First-principles data

r²SCAN run on beta-gallium oxide (space group C2/m), Fe–S complex (FeGa–SO) finished: metastable (+2/+3) thermodynamic transition level above the valence band edge = 0.24 eV, metastable (+1/+2) thermodynamic transition level above the valence band edge = 0.37 eV, metastable (0/+1) thermodynamic transition level above the valence band edge = 1.01 eV